First-principles data

We ran r2SCAN on RbV4S8 (rubidium vanadium sulfide) (C2/m, monoclinic) and found that its ΔE_hull is 0.0 meV atom⁻¹, its cohesive energy per atom is 4.50 eV/atom, its D(EF) is 0.03 per eV per atom, its Sommerfeld parameter γ from the bare DOS at EF is 0.9 mJ/(mol K²) and its crystallographic density Dx is 2.84 g/cm³.
We ran r2SCAN on intermetallic AgGa6Al12 (R-3, rhombohedral) and found that its ΔE_hull is 119 meV atom⁻¹, its cohesive energy per atom is 3.20 eV/atom, its D(EF) is 0.37 per eV per atom, its Sommerfeld parameter γ from the bare DOS at EF is 16.5 mJ/(mol K²) and its crystallographic density Dx is 4.26 g/cm³.
When intermetallic Sr3CaCu (Pm-3m, cubic) is calculated with r2SCAN, the ΔE_hull is 81 meV atom⁻¹, the cohesive energy per atom is 2.23 eV/atom, the D(EF) is 0.73 per eV per atom, the Sommerfeld parameter γ from the bare DOS at EF is 8.55 mJ/(mol K²) and the crystallographic density Dx is 2.70 g/cm³.
We ran r2SCAN+rVV10 on Ag2BiCl6 (P42/mnm) and found that its ΔE_hull is 29 meV atom⁻¹, its cohesive energy per atom is 2.73 eV/atom, its D(EF) is 0.47 per eV per atom, its Sommerfeld parameter γ from the bare DOS at EF is 9.99 mJ/(mol K²), its crystallographic density Dx is 4.53 g/cm³ and its energy of formation including the spin-orbit interaction is -0.825 eV/atom.